| Crystal | Space group | Case | Functional | Remark | Formation energy [eV atom⁻¹] |
|---|---|---|---|---|---|
| LaKO$_2$ | R-3m, no. 166 | - | r2SCAN+rVV10 | - | -2.92 |
| In3GaSe3S | Cm | - | rVV10 | - | -0.52 |
| Be$_3$ScB$_2$ | P6/mmm, no. 191 | no spin | DFT-r2SCAN | - | -0.09 |
| CaTl$_2$RbCl$_5$ | Immm, no. 71 | - | r2SCAN+rVV10 | - | -1.94 |
| MgTaPtAu | P4mm | - | SCAN+rVV10 | - | -0.67 |
| HgAgCaNaAs$_2$ | P2$_1$/m, no. 11 | - | DFT-PBEsol | - | -0.51 |
| Zn$_4$IrNiLa$_2$ | Amm2, no. 38 | - | DFT-r2SCAN | - | -0.48 |
| Zr8MnGa2 | Immm | - | DFT-r2SCAN | - | -0.17 |
| cubic Laves phase V$_2$Hf | - | - | PET-OMat-S (machine-learned potential) | - | 0.02 |
| AlCuRu | P4/nmm, no. 129 | - | DFT-r2SCAN | - | -0.31 |
| CuPt$_2$Rh | Pmmm, no. 47 | - | DFT-HSE06 | - | -0.09 |
| Bi$_2$RhZr$_6$ | P-62m, no. 189 | - | DFT-r2SCAN | - | -0.52 |
| NiPdCoSi$_6$ | P3m1, no. 156 | - | DFT-PBEsol | - | -0.45 |
| Ir$_2$RuW | Ama2, no. 40 | - | AM05 | doubtful: it includes the strain energy of another functional's geometry | -0.33 |
| VTa$_2$SiC$_4$ | P3m1, no. 156 | - | OFR2 | - | -0.02 |
| NaMoF6 | Fm-3m | - | MS-PBEl | doubtful: it includes the strain energy of another functional's geometry | -2.50 |
| Al$_5$N$_3$O$_3$ | Pmm2, no. 25 | - | DFT (LDA) | - | -2.39 |
| ZrPSe | Immm, no. 71 | - | r2SCAN+SOC | - | -1.31 |
| CdScCeH$_7$ | P1, no. 1 | - | r2SCAN+rVV10 | - | -0.40 |
| Bi3SbSi6S18 | P3 | - | DFT-PBEsol | - | -0.44 |
| MnZr$_7$P$_{16}$O$_{56}$ | P-1, no. 2 | - | PBE0 | - | -2.70 |
| Ta$_3$CaBa$_4$O$_{12}$ | Im-3m, no. 229 | - | DFT-r2SCAN | - | -3.25 |
| Cd2Be2SeTe3 | P3m1 | - | SevenNet-l3i5 (machine-learned potential) | - | -0.36 |
| HfZr2S3Se3 | Cm | - | r2SCAN+D3(BJ) | - | -1.72 |
| RbAgO2 | Cmcm | - | DFT-r2SCAN | - | -0.77 |
| Ir$_3$SrGe$_2$ | P6/mmm, no. 191 | - | DFT-r2SCAN | - | -0.56 |
| OsSm$_6$O$_{12}$ | R-3, no. 148 | - | DFT-r2SCAN | - | -3.23 |
| Al$_3$AuHf$_4$ | Pmm2, no. 25 | - | DFT-r2SCAN | - | -0.46 |
| Ba2Ga2O5 | Imma | - | DFT-r2SCAN | - | -2.46 |
| Al$_5$Pt$_2$La | Immm, no. 71 | - | DFT-r2SCAN | - | -0.97 |
| Pd$_2$YCa | P4/mmm, no. 123 | - | DFT-r2SCAN | - | -0.78 |
| Na2CdGe2S6 | Cc | - | BEEF-vdW | - | -0.71 |